| crystal | symmetry | functional | result |
|---|---|---|---|
| trigonal SnSe | P3m1 | rev-vdW-DF2 | cell volume V (Z = 1) 59.60 Å³ |
| tetragonal TiSeN$_{2}$S | I$\bar{4}$m2 | DFT-PBE | volume of the unit cell 148.1 Å³; number of atoms in the cell 10 |
| trigonal ZrTe$_{2}$ | P$\bar{3}$m1 | vdW-DF-cx | unit-cell volume (3 atoms) 86.55 Å³; volume per atom 28.85 Å³ |
| tetragonal TlGaTe$_{2}$ | I4/mcm | vdW-DF3-opt2 | volume of the conventional unit cell (Z = 4) 489.3 Å³ |